Simulation summary

With DFT (LDA), we obtain for hunchunite (Au$_2$Pb) (-0.5% biaxial strain parallel to (001)) a total energy per atom referenced to zero strain of 0.500 meV/atom and a mean in-plane stress (negative in compression) of -0.762 GPa. Calculations on Ca$_2$CeS$_4$ (Pbam, #55) with DFT (r2SCAN) yield a VB1–VB2 splitting of 0.00 eV. With DFT (r2SCAN), we obtain for Cu$_6$ZrWS$_8$ (F-43m, #216) a stiffness matrix element C$_{11}$ of 98.7 GPa, a stiffness matrix element C$_{12}$ of 14.7 GPa and a stiffness matrix element C$_{44}$ of 19.9 GPa. With r2SCAN with HSE06 band edges, we obtain for Li$_{\mathrm{i}}$ in WO$_3$ (P-42$_1$m, #113) (remark: The perfect crystal gains by a distortion that a defect or a carrier set off in another calculation, so it is probably unstable at 0 K, and these numbers are for the undistorted form) a (1+/0) thermodynamic transition level below the conduction band edge of 0.01 eV. Calculations on MoCo4Al5 (P4/mmm) (+1.2% biaxial strain in the (001) plane) with HSE03 yield an electronic DOS in a window of about ±0.2 eV centered on the Fermi energy of 0.346 states/eV per atom, a total energy per atom referenced to zero strain of 4.155 meV/atom and a mean in-plane stress (negative in compression) of 4.589 GPa. With DFT (r2SCAN), we obtain for Ti$_5$WC$_5$ (C2/m, #12) a plasma frequency ω$_p$ of 3.72 eV, a √⟨v_F²⟩ of 3.74 ×10⁵ m/s, a ρ·λ of 14.7 ×10⁻¹⁶ Ω m², a min. plasma freq. of 3.36 eV, a largest principal value of ω$_p$ of 3.95 eV and a ρλ along the most favorable axis of 12.8 ×10⁻¹⁶ Ω m². With hybrid DFT (HSE06), we obtain for the Si(110) surface (P2$_1$/m, #11) (H-terminated 9.7 Å slab) a surface ionisation energy of 5.10 eV. Calculations on Mg4La2PdPt (Amm2) with DFT (PBEsol) yield an atomic volume of 22.9 Å^3/atom. With DFT (r2SCAN), we obtain for Zr$_2$MoB$_6$ (P6/mmm, #191) an interband contribution to ε$_2$ at 3 eV of 13 and an interband contribution to ε$_2$ at 5 eV of 11. Calculations on electrons as charge carriers in Ag$_2$GeTe$_2$Se (Cmc2$_1$, #36) with r2SCAN + SOC (remark: The undoped crystal's own electrons and holes change the coefficient by 10 μV/K or more up to 10¹⁹ per cm³ at 600 K and up to 10²⁰ at 900 K, and the second set's often at heavier doping and lower temperature too. Those values hang on the gap, and on giving electrons and holes the same relaxation time. r2SCAN usually makes a gap too narrow. HSE06 gives these bands a gap of 0.53 eV) yield a S (300 K, doping 1e+18 cm⁻³) of -188 μV K⁻¹, a S (300 K, doping 1e+19 cm⁻³) of -71 μV K⁻¹, a S (300 K, doping 1e+20 cm⁻³) of -81 μV K⁻¹ and a S (300 K, doping 1e+21 cm⁻³) of -44 μV K⁻¹. With r2SCAN+rVV10, we obtain for amorphous Sb$_{22}$Te$_{40}$Se$_{38}$ (remark: a learned potential made the glass; this method failed its lab check; its conductivities tend to be low) an Allen–Feldman thermal conductivity κ$_{AF}$ at T = 100 K of 0.146 W m-1 K-1, an Allen–Feldman thermal conductivity κ$_{AF}$ at T = 150 K of 0.152 W m-1 K-1, an Allen–Feldman thermal conductivity κ$_{AF}$ at T = 200 K of 0.155 W m-1 K-1, an Allen–Feldman thermal conductivity κ$_{AF}$ at T = 250 K of 0.156 W m-1 K-1, an Allen–Feldman thermal conductivity κ$_{AF}$ at T = 400 K of 0.157 W m-1 K-1 and an Allen–Feldman thermal conductivity κ$_{AF}$ at T = 500 K of 0.157 W m-1 K-1. Calculations on NS (P21/c) (at 1.5 GPa) with r2SCAN+D3(BJ) (remark: without LO-TO splitting) yield a top zone-centre optical mode of 963 1/cm. With r2SCAN+rVV10, we obtain for C24H24CoN6O4 (P-1) an energy above the convex hull of 187 meV/atom, an energy of cohesion of 5.02 eV per atom and a density of 1.69 g/cc. With r2SCAN+rVV10, we obtain for C$_2$H$_2$CdIN$_3$S (Pbcn, #60) a H 1s orbital occupancy per atom of 0.6, a H 1s-band center vs. VBM (occupied states) of -8.48 eV, a S 3p orbital occupancy per atom of 4.5, a S 3p-band center vs. VBM (occupied states) of -1.96 eV, an I 5p orbital occupancy per atom of 5.6 and an I 5p-band center vs. VBM (occupied states) of -1.09 eV. Calculations on Sc$_4$Cu$_3$Zn (Pmmm, #47) with DFT (r2SCAN) yield a R(450 nm) of 36 %, a R(550 nm) of 38 %, a R(633 nm) of 43 % and a R(650 nm) of 45 %. Calculations on LaRhNiGa$_2$ (P4/nmm, #129) with DFT (r2SCAN) yield an electronic DOS in a window of about ±0.2 eV centered on the Fermi energy of 0.517 states/eV per atom. With r2SCAN+rVV10, we obtain for La4GeSbS2 (P2/m) a λ at the reflectance dip of 630 nm and a R$_{min}$ at the reflectivity dip of 29 %. With GW (G0W0@r2SCAN), we obtain for Sr$_3$HfSnO$_7$ (I4mm, #107) a calculated E$_g$ (direct) of 5.350 eV. Calculations on rock-salt ZnO (+1.5% strain along the [001] axis, no transverse cell relaxation) with QSGW (remark: doubtful: the differences between the cells may be largely numerical noise or rounding) yield a calculated band gap of 3.65 eV. Experiment gives unstrained ZnO (wurtzite, P63mc) a band gap of 3.35 eV (300 K, direct). With DFT (r2SCAN), we obtain for beta-MoSi$_2$ (P6$_2$22, #180) (-2.4% biaxial strain parallel to (10-10)) a min. optical phonon freq. at Γ (imag. as negative) of 201.0 1/cm. Calculations on Sr$_2$Au$_6$Ga$_3$ (R-3c, #167) with DFT (r2SCAN) yield a bulk modulus K of 90 GPa. With HSE06+D3, we obtain for ZnS2 (Pa-3) a formation enthalpy of -0.56 eV per atom. Calculations on La$_2$MgMnO$_6$ (C2/m, #12) with hybrid DFT (HSE06) yield a maximum absolute site-projected moment within Mn spheres of 2.59 μB. Calculations on NaScAt$_4$ (P2/m, #10) with r2SCAN+rVV10 yield an atomic volume of 39.3 Å^3/atom.